Computed values

| Compound | Space group | Case | Theory | Remark | Result |
|---|---|---|---|---|---|
| NiPd6B | No. 148 | u: 4.0, double counting: fixed, bands: pbesol, kelvin: 600 | PBEsol+DMFT at 600 K with U = 4 eV and a fixed double counting | - | magnetic-ion character at the poorer band edge in DMFT, set to 0 if gapless or if a wide band determines the gap 0.00 % |
| Ti2Mn2CoSn | No. 164 | double counting: fixed, bands: pbesol, kelvin: 600 | PBEsol+DMFT at 600 K with a fixed double counting | - | magnetic-ion character at the poorer band edge in DMFT, set to 0 if gapless or if a wide band determines the gap 0.00 % |
| Y4Fe6NiSi9 | No. 5 | double counting: fixed, bands: pbesol, kelvin: 600 | PBEsol+DMFT at 600 K with a fixed double counting | - | magnetic-ion character at the poorer band edge in DMFT, set to 0 if gapless or if a wide band determines the gap 0.00 % |
| YFeAl2 | No. 63 | double counting: fixed, bands: pbesol, kelvin: 600 | PBEsol+DMFT at 600 K with a fixed double counting | - | magnetic-ion character at the poorer band edge in DMFT, set to 0 if gapless or if a wide band determines the gap 0.00 % |
| Co4Ni | I4/m | double counting: fixed, bands: pbesol, kelvin: 600 | PBEsol+DMFT at 600 K with a fixed double counting | - | magnetic-ion character at the poorer band edge in DMFT, set to 0 if gapless or if a wide band determines the gap 0.00 % |
| Co15Ni2Pd | No. 162 | double counting: fixed, bands: r2scan, kelvin: 600 | r²SCAN+DMFT at 600 K with a fixed double counting | - | magnetic-ion character at the poorer band edge in DMFT, set to 0 if gapless or if a wide band determines the gap 0.00 % |
| Fe3Ni | No. 123 | - | PBEsol+DMFT at 600 K with a fixed double counting | - | magnetic-ion character at the poorer band edge in DMFT, set to 0 if gapless or if a wide band determines the gap 0.00 % |
| TiNb3VTe2Se6 | P63/mmc | double counting: fixed, kelvin: 600 | PBEsol+DMFT at 600 K with a fixed double counting | - | magnetic-ion character at the poorer band edge in DMFT, set to 0 if gapless or if a wide band determines the gap 0.00 % |
| SrV4O10 | No. 2 | - | r²SCAN+DMFT at 600 K | - | magnetic-ion character at the poorer band edge in DMFT, set to 0 if gapless or if a wide band determines the gap 44 % |
| NbMo | No. 221 | double counting: fixed, kelvin: 600 | PBEsol+DMFT at 600 K with a fixed double counting | - | magnetic-ion character at the poorer band edge in DMFT, set to 0 if gapless or if a wide band determines the gap 0.00 % |
| WRu3 | No. 194 | - | r²SCAN+DMFT at 600 K with a fixed double counting | - | magnetic-ion character at the poorer band edge in DMFT, set to 0 if gapless or if a wide band determines the gap 0.00 % |
| Heusler Co2MnSb | Fm-3m | - | PBEsol+DMFT at 600 K with a fixed double counting | - | magnetic-ion character at the poorer band edge in DMFT, set to 0 if gapless or if a wide band determines the gap 0.00 %; mean long-time local moment on manganese in dynamical mean-field theory 3.60 μ_B |
| Sc3Co2Pd4Sn3 | I4/mmm | double counting: fixed, bands: r2scan, kelvin: 600 | r²SCAN+DMFT at 600 K with a fixed double counting | - | magnetic-ion character at the poorer band edge in DMFT, set to 0 if gapless or if a wide band determines the gap 0.00 % |
| Mn2B3 | Cmcm | u: 6.0, j: 0.5, double counting: fixed, bands: r2scan, kelvin: 600 | r²SCAN+DMFT at 600 K with U = 6 eV, J = 0.5 eV and a fixed double counting | - | magnetic-ion character at the poorer band edge in DMFT, set to 0 if gapless or if a wide band determines the gap 0.00 % |
| Ni3Pd13Te2 | No. 150 | double counting: fixed, bands: r2scan, kelvin: 600 | r²SCAN+DMFT at 600 K with a fixed double counting | - | magnetic-ion character at the poorer band edge in DMFT, set to 0 if gapless or if a wide band determines the gap 0.00 % |
| AlNb2O6 | P42/mnm | double counting: following, bands: pbesol, kelvin: 600 | PBEsol+DMFT at 600 K | - | magnetic-ion character at the poorer band edge in DMFT, set to 0 if gapless or if a wide band determines the gap 0.00 % |
| FeO | No. 15 | - | PBEsol+DMFT at 600 K | - | magnetic-ion character at the poorer band edge in DMFT, set to 0 if gapless or if a wide band determines the gap 0.00 % |
| Mn4Co3 | No. 139 | j: 0.38, double counting: fixed, bands: pbesol, kelvin: 600 | PBEsol+DMFT at 600 K with J = 0.38 eV and a fixed double counting | - | magnetic-ion character at the poorer band edge in DMFT, set to 0 if gapless or if a wide band determines the gap 0.00 % |
| Nb2Mn2Al | No. 12 | double counting: fixed, bands: pbesol, kelvin: 600 | PBEsol+DMFT at 600 K with a fixed double counting | - | magnetic-ion character at the poorer band edge in DMFT, set to 0 if gapless or if a wide band determines the gap 0.00 % |
| Nb2Fe3Co | No. 194 | double counting: fixed, kelvin: 600 | r²SCAN+DMFT at 600 K with a fixed double counting | - | magnetic-ion character at the poorer band edge in DMFT, set to 0 if gapless or if a wide band determines the gap 0.00 % |
| FeCo8 | No. 139 | - | PBEsol+DMFT at 600 K with a fixed double counting | - | magnetic-ion character at the poorer band edge in DMFT, set to 0 if gapless or if a wide band determines the gap 0.00 %; mean long-time local moment on iron in dynamical mean-field theory 1.94 μ_B |
| MgFe4Al | F-43m | double counting: fixed, bands: pbesol, kelvin: 600 | PBEsol+DMFT at 600 K with a fixed double counting | - | magnetic-ion character at the poorer band edge in DMFT, set to 0 if gapless or if a wide band determines the gap 0.00 %; mean long-time local moment on iron in dynamical mean-field theory 1.48 μ_B |
| β1-NiZn | - | - | PBEsol+DMFT at 600 K with a fixed double counting | - | magnetic-ion character at the poorer band edge in DMFT, set to 0 if gapless or if a wide band determines the gap 0.00 % |
| ScVO3 | No. 73 | double counting: fixed, bands: r2scan, kelvin: 600 | r²SCAN+DMFT at 600 K with a fixed double counting | - | magnetic-ion character at the poorer band edge in DMFT, set to 0 if gapless or if a wide band determines the gap 82 % |
| BaSm2CoO5 | Immm | double counting: fixed, bands: pbesol, kelvin: 600 | PBEsol+DMFT at 600 K with a fixed double counting | 4f levels left out | magnetic-ion character at the poorer band edge in DMFT, set to 0 if gapless or if a wide band determines the gap 44 % |
| VNi8As2 | No. 71 | double counting: fixed, bands: pbesol, kelvin: 600 | PBEsol+DMFT at 600 K with a fixed double counting | - | magnetic-ion character at the poorer band edge in DMFT, set to 0 if gapless or if a wide band determines the gap 0.00 % |
| Hf2Nb2Mn6GaAl | P3m1 | double counting: fixed, bands: r2scan, kelvin: 600 | r²SCAN+DMFT at 600 K with a fixed double counting | - | magnetic-ion character at the poorer band edge in DMFT, set to 0 if gapless or if a wide band determines the gap 0.00 % |
| TiMnCo4Ge2 | No. 141 | double counting: fixed, kelvin: 600 | r²SCAN+DMFT at 600 K with a fixed double counting | - | magnetic-ion character at the poorer band edge in DMFT, set to 0 if gapless or if a wide band determines the gap 0.00 % |
| Ni2Pd6H | No. 225 | double counting: fixed, bands: pbesol, kelvin: 600 | PBEsol+DMFT at 600 K with a fixed double counting | - | magnetic-ion character at the poorer band edge in DMFT, set to 0 if gapless or if a wide band determines the gap 0.00 % |
| SrCaCu(PO4)2 | Cm | double counting: fixed, bands: pbesol, kelvin: 600 | PBEsol+DMFT at 600 K with a fixed double counting | - | magnetic-ion character at the poorer band edge in DMFT, set to 0 if gapless or if a wide band determines the gap 33 % |
| Fe7Co3Al10 | No. 10 | - | r²SCAN+DMFT at 600 K with a fixed double counting | - | magnetic-ion character at the poorer band edge in DMFT, set to 0 if gapless or if a wide band determines the gap 0.00 % |
| MnIr7 | No. 225 | - | PBEsol+DMFT at 600 K with a fixed double counting | - | magnetic-ion character at the poorer band edge in DMFT, set to 0 if gapless or if a wide band determines the gap 0.00 %; mean long-time local moment on manganese in dynamical mean-field theory 2.70 μ_B |